First-principles data

* SrAg<sub>2</sub>AlSi in Imm2: r²SCAN wavelength (dip in reflectance) 560 nm, reflectance (dip in reflectance) 44 %
* MgPd<sub>3</sub>Al<sub>6</sub> in P2<sub>1</sub>/m: r²SCAN wavelength (dip in reflectance) 480 nm, reflectance (dip in reflectance) 54 %
* YNiAs<sub>2</sub> in P4/nmm: r²SCAN wavelength (dip in reflectance) 440 nm, reflectance (dip in reflectance) 43 %
* LaIrSb2 in Cmmm: r²SCAN+rVV10 wavelength (dip in reflectance) 420 nm, reflectance (dip in reflectance) 44 %
* MgSn in C2/m: r²SCAN wavelength (dip in reflectance) 740 nm, reflectance (dip in reflectance) 64 %
* Sc6MgRu5 in Immm: r²SCAN wavelength (dip in reflectance) 430 nm, reflectance (dip in reflectance) 41 %
* La<sub>3</sub>Pt<sub>4</sub>Sn<sub>4</sub> in Immm: r²SCAN wavelength (dip in reflectance) 390 nm, reflectance (dip in reflectance) 43 %
* Ti<sub>5</sub>Zn<sub>3</sub> in P4/mmm: r²SCAN wavelength (dip in reflectance) 390 nm, reflectance (dip in reflectance) 45 %
* ordered Ta<sub>2</sub>Ga<sub>0.5</sub>Al<sub>0.5</sub>B in P-6m2: r²SCAN wavelength (dip in reflectance) 440 nm, reflectance (dip in reflectance) 41 %
* V2Mo in C2/m: r²SCAN wavelength (dip in reflectance) 410 nm, reflectance (dip in reflectance) 54 %
* Sr<sub>2</sub>PtAl<sub>3</sub> in P6<sub>3</sub>/mmc: r²SCAN wavelength (dip in reflectance) 640 nm, reflectance (dip in reflectance) 48 %
* ZrNbIn<sub>2</sub> in P4/mmm: r²SCAN wavelength (dip in reflectance) 520 nm, reflectance (dip in reflectance) 42 %
* SrSc<sub>2</sub>S<sub>3</sub> in P-3m1: r²SCAN wavelength (dip in reflectance) 440 nm, reflectance (dip in reflectance) 5 %
* YCu<sub>2</sub>AlGe in I4mm: r²SCAN wavelength (dip in reflectance) 490 nm, reflectance (dip in reflectance) 41 %
* SrCaSn<sub>3</sub> in Cmcm: r²SCAN wavelength (dip in reflectance) 560 nm, reflectance (dip in reflectance) 42 %
* YAuZn<sub>3</sub> in Cmcm: r²SCAN wavelength (dip in reflectance) 390 nm, reflectance (dip in reflectance) 43 %
* SrPd<sub>4</sub>As<sub>3</sub> in P4/mmm: r²SCAN wavelength (dip in reflectance) 690 nm, reflectance (dip in reflectance) 47 %
* Sr2GaSn3 in Pmm2: r²SCAN wavelength (dip in reflectance) 720 nm, reflectance (dip in reflectance) 41 %
* B2 iron monosilicide: r²SCAN wavelength (dip in reflectance) 460 nm, reflectance (dip in reflectance) 43 %
* BaPd<sub>2</sub>Ge in Cmcm: r²SCAN wavelength (dip in reflectance) 420 nm, reflectance (dip in reflectance) 39 %
* Y<sub>3</sub>Ag<sub>2</sub>Ga<sub>3</sub> in Cmcm: r²SCAN wavelength (dip in reflectance) 430 nm, reflectance (dip in reflectance) 36 %
* Ni2TbB2C in I4/mmm: r²SCAN wavelength (dip in reflectance) 510 nm, reflectance (dip in reflectance) 48 %
* ScRh<sub>4</sub>ZnGa<sub>2</sub> in P4/mmm: r²SCAN wavelength (dip in reflectance) 620 nm, reflectance (dip in reflectance) 48 %
* TiMnNiAl in F-43m: r²SCAN wavelength (dip in reflectance) 520 nm, reflectance (dip in reflectance) 43 %